DFT results

Compound	Symmetry	Functional	Result
Al3PAsSb	P3m1	HSE06	unit-cell volume (Z = 2) 289.0 Å³
MgNiCu4	Cmmm	r2SCAN	unit-cell volume (12 atoms) 145.0 Å³